Simulation summary

OFR2 predicts that nickel monophosphide [Cmcm, no. 63] has a volume of the unit cell (Z = 4) of 96.48 Å³.